When LaRuZn2 in Pnma is calculated with r²SCAN, the permittivity at 633 nm (ε1) is 3.6 and the permittivity at 633 nm (ε2) is 22. We ran r²SCAN on Co3Pt in I4/mmm and found that its permittivity at 633 nm (ε1) is -9.6 and its permittivity at 633 nm (ε2) is 25. We ran r²SCAN on Ti6P2O in C2/m and found that its permittivity at 633 nm (ε1) is 1.1 and its permittivity at 633 nm (ε2) is 24. We ran r²SCAN on SrYSn6 in P4/mmm and found that its permittivity at 633 nm (ε1) is -26 and its permittivity at 633 nm (ε2) is 21. When NiAlSi in Pnma is calculated with r²SCAN, the permittivity at 633 nm (ε1) is 0.11 and the permittivity at 633 nm (ε2) is 5.0. We ran r²SCAN on Ni3AuGe6 in R-3m and found that its permittivity at 633 nm (ε1) is -2.8 and its permittivity at 633 nm (ε2) is 27. We ran r²SCAN on BaNi2Cu3 in Cmcm and found that its permittivity at 633 nm (ε1) is -3.3 and its permittivity at 633 nm (ε2) is 17. When Sr2AgZn2 in C2/m is calculated with r²SCAN, the permittivity at 633 nm (ε1) is -11 and the permittivity at 633 nm (ε2) is 9.4.